Simulation summary

formula, space group, method, result
C₈H₃BrO₄Zn, "P2₁/c, no. 14", r2SCAN+rVV10, cell volume 812.6 Å³; number of formula units Z 4; volume per atom 11.95 Å³
Mg₃Hg₃Se₅Te, "P3m1, no. 156", PET-OMat-S (machine-learned potential), unit-cell volume 357.7 Å³; number of atoms in the cell 12
Cd₂Si₂P₃Bi, "C2, no. 5", DFT-LDA, conventional cell volume (16 atoms) 366.8 Å³
Rb₂Cu₃NiF₁₂, "C2, no. 5", r2SCAN+U, cell volume 517.7 Å³; number of formula units Z 2
GeBi₃SbSe₇, "P3m1, no. 156", rVV10, volume of the unit cell (12 atoms) 342.2 Å³; volume per atom 28.51 Å³
ScLa₂Y, "I4̄m2, no. 119", mBEEF, volume of the conventional unit cell 260.2 Å³; number of formula units Z 2
Cd24ZnBe7O32, Cm, HSE06 hybrid DFT, cell volume V 1715 Å³; number of atoms in the cell 128; volume per atom 13.40 Å³
Ag₂MgSiSe₄, "I4̄2m, no. 121", r2SCAN+rVV10, conventional cell volume 397.0 Å³; number of atoms in the cell 16; volume per atom 24.81 Å³
V₄PdSi₅, "P4/mmm, no. 123", GGA-PBEsol, conventional cell volume (10 atoms) 128.8 Å³
Nb5MoC3N3, P3m1, TPSS, conventional cell volume (Z = 1) 129.6 Å³
NaCl-type sodium hydride, -, r2SCAN meta-GGA, cell volume V (Z = 4) 110.1 Å³; volume per atom 13.77 Å³
neodymium orthoborate, "Pnma, no. 62", r2SCAN meta-GGA, unit cell volume (20 atoms) 235.0 Å³